compound, space group, method, result
SnZr4N2S, P-6m2, r²SCAN, DOS(E_F) (with SOC) 0.51 per eV per atom
AlCrV4, P2/m, r²SCAN, product of resistivity and electron mean free path along the least favourable axis 21.0 ×10⁻¹⁶ Ω m²